## NbTa2Mo6 (P-31m)
GGA-PBEsol results
unit cell volume (Z = 1): 143.9 Å³

## monoclinic IrO$_{8}$RhSr$_{2}$ (#5)
GGA-PBEsol results
unit cell volume: 349.7 Å³
number of atoms in the cell: 24